DFT results

| Formula | Space group | Functional | Longest H–X distance (X = first-shell neighbor) [Å] |
|---|---|---|---|
| C6H14N8NiO2 | P21/c | r2SCAN+rVV10 | 1.095 |